DFT results

- Al<sub>3</sub>AsSb<sub>2</sub> (No. 119): PET-OMat-S (machine-learned potential) unit cell volume 334.6 Å³, number of formula units Z 2, volume per atom 27.88 Å³
- NiPtAl2 (I-4m2): r2SCAN+rVV10 conventional cell volume 104.9 Å³, number of atoms in the cell 8